Within optB86b-vdW, SrAgSn in P6₃/mmc, hexagonal is found to have a unit-cell volume of 162.7 Å³ and a number of formula units Z of 2.
Within r2SCAN+rVV10, TlIn₂PaCl₈ in P2/m, monoclinic is found to have a unit-cell volume (Z = 1) of 389.2 Å³ and a volume per atom of 32.43 Å³.
K2LiAlSb2 in Ibam was studied in DFT (PBE), where its unit-cell volume equals 735.6 Å³ and its number of atoms in the cell equals 24.
Within r2SCAN meta-GGA, KCl₃ (potassium trichloride) in Pm3̄n, cubic is found to have a unit-cell volume of 184.1 Å³, a number of formula units Z of 2 and a volume per atom of 23.01 Å³.
Y₃Rh₂Ge₄ in C2/m, monoclinic was studied in r2SCAN meta-GGA, where its unit-cell volume equals 355.3 Å³ and its number of formula units Z equals 2.
Ca4GeN4 in P21/c was studied in r2SCAN meta-GGA, where its unit-cell volume (36 atoms) equals 553.7 Å³.
EuCuP₂O₇ in P1̄, triclinic was studied in r2SCAN meta-GGA, where its unit-cell volume equals 256.7 Å³ and its number of atoms in the cell equals 22.
TaW in Cmmm was studied in r2SCAN meta-GGA, where its unit-cell volume equals 67.13 Å³ and its number of atoms in the cell equals 4.
Within DFT (PBEsol), CuAl2-type Ta₂Ni is found to have a unit-cell volume (12 atoms) of 182.6 Å³ and a volume per atom of 15.21 Å³.
Within DFT (PBEsol), CaMnO₂ in P4/mmm, tetragonal (remark: not the ground state) is found to have a unit-cell volume of 46.39 Å³ and a number of atoms in the cell of 4.
Rb₂HfCl₄Br₂ in C2/m, monoclinic was studied in PET-OMat-S (machine-learned potential), where its unit-cell volume equals 612.3 Å³ and its number of atoms in the cell equals 18.
PtNiGeSi in Pm, monoclinic was studied in r2SCAN meta-GGA, where its unit-cell volume equals 113.3 Å³ and its number of atoms in the cell equals 8.